r2SCAN gives Ni3Rh4Ir [C2/m] a single-crystal elastic constant C44 of 156 GPa, a single-crystal elastic constant C55 of 105 GPa, a single-crystal elastic constant C66 of 166 GPa, a single-crystal elastic constant C15 of -40.2 GPa, a single-crystal elastic constant C25 of -4.2 GPa and a single-crystal elastic constant C35 of 33.7 GPa.
r2SCAN gives FeMnPt2 [#123] a single-crystal elastic constant C11 of 340 GPa, a single-crystal elastic constant C12 of 81.4 GPa, a single-crystal elastic constant C13 of 158 GPa, a single-crystal elastic constant C33 of 293 GPa, a single-crystal elastic constant C44 of 118 GPa and a single-crystal elastic constant C66 of 67.7 GPa.
r²SCAN+U gives FeO8S2 [#1] a single-crystal elastic constant C44 of 22.5 GPa, a single-crystal elastic constant C55 of 21.3 GPa, a single-crystal elastic constant C66 of 28.1 GPa, a single-crystal elastic constant C14 of 4.5 GPa, a single-crystal elastic constant C15 of 3.4 GPa and a single-crystal elastic constant C16 of 1.3 GPa.
r²SCAN+rVV10 predicts that Au4Bi2SbSn [#139] has a single-crystal elastic constant C11 of 182 GPa, a single-crystal elastic constant C12 of 42.2 GPa, a single-crystal elastic constant C13 of 43.3 GPa, a single-crystal elastic constant C33 of 178 GPa, a single-crystal elastic constant C44 of 5.4 GPa and a single-crystal elastic constant C66 of 3.9 GPa.
r2SCAN predicts that B3Ru7 [#186] has a single-crystal elastic constant C11 of 479 GPa, a single-crystal elastic constant C12 of 240 GPa, a single-crystal elastic constant C13 of 219 GPa, a single-crystal elastic constant C33 of 499 GPa and a single-crystal elastic constant C44 of 102 GPa.
r²SCAN+rVV10 gives C7H13N3 [P-1] a single-crystal elastic constant C11 of 20.6 GPa, a single-crystal elastic constant C12 of 4.6 GPa, a single-crystal elastic constant C13 of 10.5 GPa, a single-crystal elastic constant C22 of 28.2 GPa, a single-crystal elastic constant C23 of 5.0 GPa and a single-crystal elastic constant C33 of 17.5 GPa.
r²SCAN+U predicts that Ca2SnVO6 [P21/c] has a single-crystal elastic constant C44 of 103 GPa, a single-crystal elastic constant C55 of 86.4 GPa, a single-crystal elastic constant C66 of 98.6 GPa, a single-crystal elastic constant C15 of -3.8 GPa, a single-crystal elastic constant C25 of 4.2 GPa and a single-crystal elastic constant C35 of -5.2 GPa.
r2SCAN gives PS2SnY4 [#10] a single-crystal elastic constant C11 of 140 GPa, a single-crystal elastic constant C12 of 42.9 GPa, a single-crystal elastic constant C13 of 49.7 GPa, a single-crystal elastic constant C22 of 127 GPa, a single-crystal elastic constant C23 of 57.3 GPa and a single-crystal elastic constant C33 of 132 GPa.
r2SCAN gives Al2Au8Mg [#12] a single-crystal elastic constant C46 of 6.9 GPa.
r²SCAN+U and HSE06 gives AsCrO6Sn [#102] a single-crystal elastic constant C11 of 296 GPa, a single-crystal elastic constant C12 of 193 GPa, a single-crystal elastic constant C13 of 149 GPa, a single-crystal elastic constant C33 of 501 GPa, a single-crystal elastic constant C44 of 121 GPa and a single-crystal elastic constant C66 of 230 GPa.
r²SCAN+U gives MnO4Ta [#2] a single-crystal elastic constant C24 of -30.1 GPa, a single-crystal elastic constant C25 of -17.0 GPa, a single-crystal elastic constant C26 of -53.2 GPa, a single-crystal elastic constant C34 of -10.4 GPa, a single-crystal elastic constant C35 of -33.2 GPa and a single-crystal elastic constant C36 of -26.4 GPa.
r²SCAN+rVV10 gives C13H10N4S [#15] a single-crystal elastic constant C44 of 6.8 GPa, a single-crystal elastic constant C55 of 3.8 GPa, a single-crystal elastic constant C66 of 8.7 GPa, a single-crystal elastic constant C15 of 1.9 GPa, a single-crystal elastic constant C25 of 1.6 GPa and a single-crystal elastic constant C35 of 1.4 GPa.
r2SCAN predicts that La5N6Ta [#12] has a single-crystal elastic constant C11 of 253 GPa, a single-crystal elastic constant C12 of 105 GPa, a single-crystal elastic constant C13 of 91.5 GPa, a single-crystal elastic constant C22 of 240 GPa, a single-crystal elastic constant C23 of 87.1 GPa and a single-crystal elastic constant C33 of 263 GPa.
r²SCAN+U+rVV10 predicts that Cr2F12Mg [#2] has a single-crystal elastic constant C24 of -1.4 GPa, a single-crystal elastic constant C25 of 0.6 GPa, a single-crystal elastic constant C26 of 3.8 GPa, a single-crystal elastic constant C34 of -0.6 GPa, a single-crystal elastic constant C35 of -3.4 GPa and a single-crystal elastic constant C36 of 2.7 GPa.
r²SCAN+U predicts that CoTi(PO4)2 [P-1] has a single-crystal elastic constant C44 of 50.3 GPa, a single-crystal elastic constant C55 of 45.6 GPa, a single-crystal elastic constant C66 of 33.1 GPa, a single-crystal elastic constant C14 of 0.4 GPa, a single-crystal elastic constant C15 of 0.9 GPa and a single-crystal elastic constant C16 of 1.1 GPa.
r²SCAN+U predicts that CoCuO7P2 [#1] has a single-crystal elastic constant C44 of 68.4 GPa, a single-crystal elastic constant C55 of 52.0 GPa, a single-crystal elastic constant C66 of 72.6 GPa, a single-crystal elastic constant C14 of -6.3 GPa, a single-crystal elastic constant C15 of 30.8 GPa and a single-crystal elastic constant C16 of 25.4 GPa.
r2SCAN predicts that GaMgPd5 [#123] has a single-crystal elastic constant C11 of 194 GPa, a single-crystal elastic constant C12 of 96.8 GPa, a single-crystal elastic constant C13 of 136 GPa, a single-crystal elastic constant C33 of 150 GPa, a single-crystal elastic constant C44 of 59.2 GPa and a single-crystal elastic constant C66 of 48.5 GPa.
r2SCAN predicts that In2NiSc2Sn4 [#65] has a single-crystal elastic constant C11 of 132 GPa, a single-crystal elastic constant C12 of 34.8 GPa, a single-crystal elastic constant C13 of 72.4 GPa, a single-crystal elastic constant C22 of 118 GPa, a single-crystal elastic constant C23 of 39.4 GPa and a single-crystal elastic constant C33 of 122 GPa.
r2SCAN predicts that Al8Au3Ca3 [#12] has a single-crystal elastic constant C44 of 57.4 GPa, a single-crystal elastic constant C55 of 37.5 GPa, a single-crystal elastic constant C66 of 46.1 GPa, a single-crystal elastic constant C15 of -4.7 GPa, a single-crystal elastic constant C25 of -18.3 GPa and a single-crystal elastic constant C35 of 13.5 GPa.
r2SCAN predicts that CaMg3N4Si [#88] has a single-crystal elastic constant C16 of -0.6 GPa.
r²SCAN+U gives BaO9V4 [#13] a single-crystal elastic constant C11 of 106 GPa, a single-crystal elastic constant C12 of 59.2 GPa, a single-crystal elastic constant C13 of 62.4 GPa, a single-crystal elastic constant C22 of 242 GPa, a single-crystal elastic constant C23 of 64.3 GPa and a single-crystal elastic constant C33 of 186 GPa.
r²SCAN+rVV10 gives TlV3O6(SeO3)2 [P63] a single-crystal elastic constant C11 of 116 GPa, a single-crystal elastic constant C12 of 54.8 GPa, a single-crystal elastic constant C13 of 21.1 GPa, a single-crystal elastic constant C33 of 47.8 GPa and a single-crystal elastic constant C44 of 22.3 GPa.
r2SCAN gives HfMgO6Sc2 [#146] a single-crystal elastic constant C15 of -6.0 GPa.
r2SCAN gives Al3CoNb3Si2 [#189] a single-crystal elastic constant C11 of 277 GPa, a single-crystal elastic constant C12 of 133 GPa, a single-crystal elastic constant C13 of 137 GPa, a single-crystal elastic constant C33 of 253 GPa and a single-crystal elastic constant C44 of 128 GPa.
r2SCAN gives BaGe2NiRu [#119] a single-crystal elastic constant C11 of 142 GPa, a single-crystal elastic constant C12 of 55.3 GPa, a single-crystal elastic constant C13 of 52.2 GPa, a single-crystal elastic constant C33 of 72.7 GPa, a single-crystal elastic constant C44 of 46.3 GPa and a single-crystal elastic constant C66 of 60.8 GPa.
r2SCAN predicts that CuRh3Zn4 [#139] has a single-crystal elastic constant C11 of 303 GPa, a single-crystal elastic constant C12 of 84.0 GPa, a single-crystal elastic constant C13 of 151 GPa, a single-crystal elastic constant C33 of 236 GPa, a single-crystal elastic constant C44 of 103 GPa and a single-crystal elastic constant C66 of 40.8 GPa.
r²SCAN+rVV10 predicts that Ca(NH3)2Cl2 [Imma] has a single-crystal elastic constant C44 of 7.2 GPa, a single-crystal elastic constant C55 of 12.9 GPa and a single-crystal elastic constant C66 of 5.0 GPa.
r2SCAN gives AsO4Zr [#8] a single-crystal elastic constant C11 of 132 GPa, a single-crystal elastic constant C12 of 39.9 GPa, a single-crystal elastic constant C13 of 33.4 GPa, a single-crystal elastic constant C22 of 227 GPa, a single-crystal elastic constant C23 of 40.4 GPa and a single-crystal elastic constant C33 of 116 GPa.
r2SCAN predicts that C4HfTi5 [#12] has a single-crystal elastic constant C46 of 1.9 GPa.
r2SCAN gives GaZr5 [#65] a single-crystal elastic constant C44 of 38.6 GPa, a single-crystal elastic constant C55 of 65.4 GPa and a single-crystal elastic constant C66 of 40.2 GPa.
r2SCAN predicts that Ir2RuW3 [#123] has a single-crystal elastic constant C11 of 688 GPa, a single-crystal elastic constant C12 of 113 GPa, a single-crystal elastic constant C13 of 240 GPa, a single-crystal elastic constant C33 of 575 GPa, a single-crystal elastic constant C44 of 214 GPa and a single-crystal elastic constant C66 of 98.1 GPa.
r2SCAN gives Cu2Rh7Sr3 [#166] a single-crystal elastic constant C11 of 193 GPa, a single-crystal elastic constant C12 of 105 GPa, a single-crystal elastic constant C13 of 87.1 GPa, a single-crystal elastic constant C33 of 190 GPa, a single-crystal elastic constant C44 of 48.6 GPa and a single-crystal elastic constant C14 of 6.9 GPa.